First-principles data

zirconium chloride [P2/c] / PET-OMat-S+D3(BJ) (machine-learned potential) / unit-cell volume: 276.5 Å³ / number of atoms in the cell: 10 / volume per atom: 27.65 Å³
BaSrIn [F-43m] / HSE06 / unit-cell volume: 578.0 Å³ / number of atoms in the cell: 12
OsMnMoZr [I-4m2] / PBE / unit-cell volume: 125.7 Å³ / number of atoms in the cell: 8
SnCr2BaO6 [P4/mmm] / PET-OMat-S (machine-learned potential) / unit-cell volume: 121.2 Å³ / number of formula units Z: 1 / volume per atom: 12.12 Å³
triclinic ruthenium tetraphosphide / PET-OMAD-S (machine-learned potential) / unit-cell volume (Z = 3): 229.7 Å³ / volume per atom: 15.32 Å³
RaSrF2 [R-3m] / r2SCAN / unit-cell volume (hexagonal axes): 363.1 Å³ / number of formula units Z: 3
Bi4Sn2CdMg [I-4] / r2SCAN / unit-cell volume: 607.8 Å³ / number of formula units Z: 2
Be4HgTe5 [I-4m2] / r²SCAN+rVV10 / unit-cell volume: 494.8 Å³ / number of formula units Z: 2